- Bi2PbZrO6 (Pmm2, No. 25): SCAN unit cell volume (Z = 1) 172.3 Å³
- AgAsSe2 (R-3m, No. 166): GGA-PBE unit cell volume (hexagonal axes) 263.6 Å³, number of formula units Z 3, volume per atom 21.97 Å³
- Cs10Mg7Zn3As10 (C222, No. 21): r2SCAN+rVV10 unit cell volume 1759 Å³, number of atoms in the cell 60, volume per atom 29.31 Å³
- CdMgSSe (P3m1, No. 156): PET-OMAD-S (machine-learned potential) unit cell volume 202.8 Å³, number of formula units Z 2
- La5Se4S (I4/mmm, No. 139): r2SCAN+SOC unit cell volume (20 atoms) 557.9 Å³, volume per atom 27.90 Å³
- Sc3In2N5 (C2/m, No. 12): GGA-PBE unit cell volume 242.5 Å³, number of formula units Z 2
- InAlN2 (P-6m2, No. 187): GGA-PBEsol unit cell volume 50.35 Å³, number of formula units Z 1
- OsGaCl6 (R-3m, No. 166): r2SCAN+rVV10 (remark: not the ground state) unit cell volume (hexagonal axes) 733.5 Å³, number of atoms in the cell 24, volume per atom 30.56 Å³
- NaCu4Se4 (P4/mmm, No. 123): r2SCAN+rVV10 unit cell volume (Z = 1) 185.3 Å³
- Cs2NiCo3F12 (C2/m, No. 12): r2SCAN+U unit cell volume (Z = 2) 550.8 Å³, volume per atom 15.30 Å³
- Fe3Se4 (Fd-3m, No. 227): r2SCAN meta-GGA (remark: not the ground state; doubtful) unit cell volume (Z = 8) 1135 Å³
- Y2CuIn (Fm-3m, No. 225): MS-PBEl unit cell volume (Z = 4) 388.7 Å³, volume per atom 24.29 Å³
- Ba3IrN3 (P63/m, No. 176): GGA-PBEsol unit cell volume 305.8 Å³, number of formula units Z 2
- Cu2ZnSnSe2S2 (Cmm2, No. 35): GGA-PBEsol unit cell volume 335.5 Å³, number of formula units Z 2, volume per atom 20.97 Å³
- CuAuGeSe3 (Pna21, No. 33): r2SCAN+rVV10 unit cell volume 550.1 Å³, number of atoms in the cell 24
- La2Pd3AgSn4 (P-4m2): r2SCAN meta-GGA unit cell volume 230.9 Å³, number of atoms in the cell 10, volume per atom 23.09 Å³
- Au2AlGaSe4 (I-4, No. 82): rSCAN unit cell volume 389.8 Å³, number of atoms in the cell 16
- Li2Al4PtNi (R-3m): PET-OMat-S (machine-learned potential) unit cell volume (hexagonal axes, Z = 3) 322.1 Å³
- Fe7InN2 (Fm-3m, No. 225): r2SCAN meta-GGA unit cell volume (40 atoms) 455.9 Å³
- LaZrTaO6 (P42nm, No. 102): SevenNet-l3i5 (machine-learned potential) unit cell volume (Z = 2) 256.4 Å³
- NaFeVO4 (Cmcm): PBE+U unit cell volume (Z = 4) 359.0 Å³
- KAuS (Cmcm, No. 63): rev-vdW-DF2 unit cell volume (Z = 4) 325.2 Å³
- RbNaAg2H4 (I-4, No. 82): r2SCAN meta-GGA unit cell volume (16 atoms) 244.2 Å³, volume per atom 15.26 Å³
- Zr4Mn (I4/m, No. 87): r2SCAN meta-GGA unit cell volume (10 atoms) 211.3 Å³